1. Sr₄Pt₃Au [Pmm2]: DFT (r2SCAN) single-crystal elastic constant C44 31.1 GPa, single-crystal elastic constant C55 22.4 GPa, single-crystal elastic constant C66 32.3 GPa
2. BaCuScSe₃(100) surface [Cmcm], terminated by BaCuScSe₃ over BaCuScSe₃: DFT (r2SCAN) average surface stress (f_xx + f_yy)/2 (positive in tension) 0.7 N/m